Simulation summary

The (0001) surface of ikunolite (Bi4S3) in R-3m was studied in RPBE, where its ΔE_H (RPBE) equals 0.90 eV, its RPBE E$_{ad}$(OH) equals 0.96 eV and its RPBE adsorption energy of H relative to that of OH equals -0.05 eV.